Computed values

AlGa2In2Sb5 (I-4m2)
functional: r²SCAN
volume of the unit cell: 629.0 Å³
number of atoms in the cell: 20
volume per atom: 31.45 Å³

Pd2Ta (Immm)
functional: r2SCAN+SOC
cell volume V (6 atoms): 93.20 Å³

ilmenite NaSbO3 (R-3)
functional: SevenNet-0+D3(BJ) (machine-learned potential)
unit-cell volume (hexagonal axes): 392.2 Å³
number of atoms in the cell: 30

ScVO4 (P-43m)
functional: r²SCAN
cell volume (Z = 1): 78.12 Å³

zinc-blende GaAs (F-43m)
functional: r²SCAN
volume of the conventional unit cell: 182.3 Å³
number of formula units Z: 4

C10H6N12O8 (P21/c)
functional: r2SCAN+rVV10
cell volume (72 atoms): 747.4 Å³

HgLuCsTe3 (Cmcm)
functional: HSEsol
unit-cell volume (Z = 4): 856.8 Å³

Zr2(CN2)N2 (P-3m1)
functional: r2SCAN+rVV10
cell volume: 87.36 Å³
number of formula units Z: 1

Pb2RbCsBr6 (P4/mmm)
functional: HSE06
volume of the conventional unit cell (10 atoms): 421.5 Å³

CsNaHfO3 (I4mm)
functional: r²SCAN
conventional cell volume: 198.5 Å³
number of atoms in the cell: 12
volume per atom: 16.54 Å³

FeErCsSe3 (Cmcm)
functional: r²SCAN
cell volume V (Z = 4): 718.3 Å³

TlC4F (P1)
functional: r²SCAN
conventional cell volume: 265.7 Å³
number of atoms in the cell: 18

Ru4Zr2NbGe2Si2 (Immm)
functional: PET-OMAD-S (machine-learned potential)
unit cell volume (22 atoms): 340.2 Å³

monoclinic CoGe (C2/m)
functional: PET-MAD-S 1.6 (machine-learned potential)
cell volume V (16 atoms): 207.0 Å³

RbHS (P21/m)
functional: HSE06
cell volume: 163.2 Å³
number of formula units Z: 2

ReN (P63/mmc)
functional: r²SCAN
cell volume (Z = 4): 84.48 Å³
volume per atom: 10.56 Å³